DFT results

| crystal | symmetry | theory | conventional cell volume (8 atoms) [Å³] |
|---|---|---|---|
| Hf3Ta3Sb2 | Pmm2, #25 | SevenNet-l3i5 (machine-learned potential) | 161.5 |